crystal  symmetry  functional  result
InAlSnCl6  Pna21  DFT-r2SCAN  volume of the conventional unit cell 1097 Å³; number of atoms in the cell 36
CoRu2Si6  Immm  MACE-MPA-0 (machine-learned potential)  volume of the conventional unit cell (18 atoms) 255.0 Å³
B20 MnGe  -  DFT-PBE  volume of the conventional unit cell (8 atoms) 107.8 Å³
BaAl2Si2O8  P-3m1  DFT-r2SCAN  volume of the conventional unit cell (13 atoms) 192.9 Å³; volume per atom 14.84 Å³
rock-salt SnP  -  vdW-DF2  volume of the conventional unit cell (Z = 4) 204.5 Å³
YAlI  P-3m1  rev-vdW-DF2  volume of the conventional unit cell 177.5 Å³; number of formula units Z 2
CsSH  I4/m  r2SCAN+rVV10  volume of the conventional unit cell (Z = 8) 604.6 Å³
La2YRhO6  P4/mcc  DFT-r2SCAN  volume of the conventional unit cell (20 atoms) 274.4 Å³